Computed values

Crystal	Symmetry	Functional	Fe–In nearest-neighbor distance [Å]	NN In–In separation [Å]	Ti–In nearest-neighbor distance [Å]
TiFeIn5	P4/mmm	DFT (r2SCAN)	2.70	3.03	3.09